r2SCAN+SOC run on Ga4SnO7 in Pmn21, conduction-band electrons finished: highest power factor over relaxation time (300 K) = 3.9 ×10¹⁰ W/(m K² s), highest power factor over relaxation time (600 K) = 9.8 ×10¹⁰ W/(m K² s), highest power factor over relaxation time (900 K) = 17 ×10¹⁰ W/(m K² s)
r²SCAN run on La2Pd6In in P-3m1 finished: formation energy = -0.79 eV/atom
r2SCAN+rVV10 run on Ga2AsP(100) [zincblende (110)] on top of hexagonal BN(0001) finished: work of separation = 0.267 J/m², shortest distance across = 3.40 Å, interface dipole = 0.195 eV
r²SCAN run on Cs2BaOsO6 in Fm-3m finished: bulk over shear modulus = 2.19, longitudinal sound speed = 4.24 km/s, transverse sound speed = 2.26 km/s, mean sound speed = 2.52 km/s, Debye temperature = 285 K, minimum lattice thermal conductivity = 0.70 W/(m K)
r²SCAN run on BeAl3As3Te in R3m, temperature: 300 finished: lattice thermal conductivity along c at 300 K by the Boltzmann equation in r2SCAN = 40.17 W/(m K)
r²SCAN run on Sr4Pd2Au in Cm finished: elastic constant (C11) = 52.3 GPa, elastic constant (C12) = 26.9 GPa, elastic constant (C13) = 18.4 GPa, elastic constant (C22) = 52.1 GPa, elastic constant (C23) = 25.4 GPa, elastic constant (C33) = 53.2 GPa
RPA@PBEsol run on TiRhCoTl in F-43m (remark: doubtful: it includes the strain energy of another functional's geometry) finished: formation energy = -0.21 eV/atom
r²SCAN run on AgAuZn6 in P-6m2 finished: unscreened plasma energy of free electrons = 8.48 eV, least unscreened plasma energy over polarisations = 8.40 eV, lowest plasmon = 12.50 eV, plasmonic quality −ε1/ε2 at 633 nm = 0.17, sunlight absorbed by an opaque piece = 23 %, daylight through a 10 nm film = 13 %
r2SCAN+SOC run on Tl2Sr(SeO4)2 in R-3m, holes in the valence band finished: Seebeck coefficient at 900 K (doping 1e+18 per cm³) = 864 μV/K, Seebeck coefficient at 900 K (doping 1e+19 per cm³) = 666 μV/K, Seebeck coefficient at 900 K (doping 1e+20 per cm³) = 467 μV/K, Seebeck coefficient at 900 K (doping 1e+21 per cm³) = 267 μV/K
r²SCAN run on Ca3SiO in Imma finished: strongest infrared line = 165 cm-1, strongest infrared line's intensity = 924 km/mol, total infrared intensity = 4684 km/mol, highest polar longitudinal frequency = 396 cm-1
r²SCAN run on BaLaCu2Si2 in P-3m1 finished: resistivity times mean free path along worst axis = 260 ×10⁻¹⁶ Ω m²
r²SCAN run on In2Mo3O12 in Pbcn, (100) surface finished: surface ionization energy = 8.29 eV
r2SCAN+rVV10 with HSE06 band edges run on SnF4 in I4/mmm, Ga dopant on a Sn site (remark: further charges may be stable) finished: emission width at 300 K (electron capture at charge 0) = 0.78 eV
r2SCAN+U run on PbNiPdO4 in Imma finished: calculated least direct gap = 0.47 eV, calculated band gap with spin-orbit coupling = 0.41 eV
r²SCAN run on Hf3NiPd2Al3 in P-62m finished: states at the Fermi level = 0.25 per eV per atom
HSE06 run on ordered Mg0.25Zn0.75Se in P-43m finished: calculated least direct gap = 2.64 eV, calculated band gap with spin-orbit coupling = 2.50 eV, calculated least direct gap with spin-orbit coupling = 2.50 eV
r2SCAN+rVV10 run on CsYCdBr6 in P312 finished: nearest neighbours (Cd–Br) = 2.78 Å, nearest neighbours (Y–Br) = 2.80 Å, nearest neighbours (Cs–Br) = 3.56 Å
r²SCAN run on Hf4ZnC2P in P-6m2 finished: resistivity times mean free path along worst axis = 103 ×10⁻¹⁶ Ω m²
r2SCAN+U+rVV10 run on RbTl2WCl8 in P2/m finished: net magnetic moment = 0.00 μB/atom
PET-OMat-S (machine-learned potential) run on MnAgGa in P63/mmc, cell parameters taken from MnCuGa finished: lowest optical phonon at the zone centre (negative if imaginary) = -82.80 cm⁻¹
MACE-MPA-0 (machine-learned potential) run on Ni2AuIn3 in Cmmm finished: lowest optical phonon at the zone centre (negative if imaginary) = 50.73 cm⁻¹
r2SCAN+rVV10 run on Ca2NiSi in R3m finished: wavelength (dip in reflectance) = 520 nm, reflectance (dip in reflectance) = 44 %
r2SCAN+SOC run on CdSiAsP in Cc finished: undoped Seebeck coefficient (best conducting, 900 K) = -180 μV/K, undoped Seebeck coefficient (second, 900 K) = -322 μV/K, undoped Seebeck coefficient (third, 900 K) = -151 μV/K
HSE06+SOC run on AlP0.0625As0.9375/Ga0.0625Al0.9375As heterojunction, strained to GaAs (001) finished: electron barrier from the first layer into the second = 0.0525 eV, hole barrier from the first layer into the second = -0.0709 eV, calculated first layer's gap = 1.99 eV, calculated second layer's gap = 1.97 eV